First-principles data

Calculations on Mg(IO$_{3}$)$_{2}$·4H$_{2}$O (P2$_{1}$/c) with r2SCAN+rVV10 yield an effective electron mass at 3° to the c direction of 1.1 mₑ, an electron effective mass along b of 6.1 mₑ and an electron effective mass at 3° from the normal to the bc plane of 6.3 mₑ.
With r2SCAN+U+rVV10, we obtain for NH4Fe(SO4)2·2H2O (P1) a m$_{e}$* along a of 10 mₑ.
With r2SCAN+U, we obtain for BaLa$_{4}$Cr$_{4}$TiO$_{15}$ (Cmmm) an electron effective mass along c of 1.3 mₑ.
With r2SCAN+rVV10, we obtain for FrGdZnS$_{3}$ (Cmcm) a m$_{e}$* along a of 0.80 mₑ, an electron effective mass along c of 2.2 mₑ and an electron effective mass along b of 5.7 mₑ.
Calculations on LaCo$_{3}$O$_{6}$ (C2/m) with r2SCAN+U yield an electron effective mass at 3° from the normal to the bc plane of 1.3 mₑ, an electron effective mass along b of 1.4 mₑ and an effective electron mass at 3° to the c direction of 1.8 mₑ.
Calculations on CrCl$_{3}$·6H$_{2}$O (C2/c) with r2SCAN+U+rVV10 yield an electron effective mass along c of 4.8 mₑ and an electron effective mass along b of 15 mₑ.
Calculations on Ba3Sr3Bi2N2 (P63/mmc) with r2SCAN+rVV10 yield an in-plane electron effective mass m*$_{ab}$ of 0.60 mₑ and an electron effective mass along c of 0.41 mₑ.
Calculations on CaMg$_{6}$NiO$_{8}$ (P4/mmm) with r2SCAN+U yield an in-plane electron effective mass m*$_{ab}$ of 3.3 mₑ.
With DFT (r2SCAN), we obtain for KGa$_{3}$ (I$\bar{4}$m2) an in-plane electron effective mass m*$_{ab}$ of 0.63 mₑ and an electron effective mass along c of 1.8 mₑ.
Calculations on Na$_{4}$V$_{2}$O$_{7}$ (C2/m) with DFT (r2SCAN) yield an electron effective mass along b of 3.1 mₑ, an electron effective mass at 9° from the normal to the bc plane of 6.5 mₑ and an effective electron mass at 9° to the c direction of 22 mₑ.
With DFT (r2SCAN), we obtain for Na$_{2}$CuSiS$_{4}$ (I$\bar{4}$) an in-plane electron effective mass m*$_{ab}$ of 3.4 mₑ and an electron effective mass along c of 1.6 mₑ.
Calculations on Ba$_{2}$P$_{7}$Cl (P2$_{1}$/m) with r2SCAN+rVV10 yield an electron effective mass along b of 0.41 mₑ, an effective electron mass at 18° to the c direction of 0.70 mₑ and an electron effective mass at 18° from the normal to the bc plane of 1.0 mₑ.
Calculations on Sr$_{2}$FeInO$_{5}$ (Cmc2$_{1}$) with r2SCAN+U yield a m$_{e}$* along a of 10 mₑ, an electron effective mass along b of 15 mₑ and an electron effective mass along c of 22 mₑ.
Calculations on TlPuS$_{2}$ (P6$_{3}$/mmc) with r2SCAN+rVV10 yield an in-plane electron effective mass m*$_{ab}$ of 2.6 mₑ and an electron effective mass along c of 15 mₑ.
With DFT (r2SCAN), we obtain for yavapaiite-type BaTi(PO$_{4}$)$_{2}$ an electron effective mass along b of 1.1 mₑ, an effective electron mass at 6° to the c direction of 23 mₑ and an electron effective mass at 6° from the normal to the bc plane of 35 mₑ.
With DFT (r2SCAN), we obtain for Cs$_{6}$Bi$_{4}$O$_{9}$ (P$\bar{1}$) a [1$\bar{1}$0]-direction electron mass of 0.51 mₑ, an electron effective mass at 14° from [10$\bar{1}$] of 10 mₑ and an electron effective mass at 10° from [111] of 15 mₑ.
Calculations on 6H-CdI$_{2}$ (P3m1) with r2SCAN+rVV10 yield an in-plane electron effective mass m*$_{ab}$ of 0.46 mₑ and an electron effective mass along c of 1.0 mₑ.